Simulation summary

Calculations on Zr2AuGa3 (space group Fmmm) with r2SCAN yield a states at the Fermi level per eV per atom of its element (Zr 4d) of 0.69, a states at the Fermi level per eV per atom of its element (Au 5d) of 0.13, a states at the Fermi level per eV per atom of its element (Ga 4s) of 0.015 and a states at the Fermi level per eV per atom of its element (Ga 4p) of 0.14.
Calculations on the B6As (01-12)/LiO (0001) heterointerface with r²SCAN+rVV10 with HSE06 band edges yield a valence offset (film less substrate) of 0.00943 eV and a conduction offset (film less substrate) of -0.961 eV.
With SevenNet-0 (machine-learned potential), we obtain for SrSnF6 (space group R-3m) a lowest optical phonon at the zone centre (negative if imaginary) of -37.26 cm⁻¹.
Calculations on BiRuTe (space group P2_1/c) with r²SCAN with spin–orbit coupling (remark: The undoped crystal's own electrons and holes change the coefficient by 10 μV/K or more up to 10¹⁹ per cm³ at 600 K and up to 10²⁰ at 900 K, and the second set's often at heavier doping and lower temperature too. Those values, of which some even have their sign reversed, hang on the gap, and on giving electrons and holes the same relaxation time. r2SCAN usually makes a gap too narrow. HSE06 gives these bands a gap of 0.76 eV) yield a undoped conductivity over relaxation time (300 K) of 0.00092 ×10¹⁸ per Ω m s, a undoped conductivity over relaxation time (600 K) of 0.14 ×10¹⁸ per Ω m s and a undoped conductivity over relaxation time (900 K) of 0.98 ×10¹⁸ per Ω m s.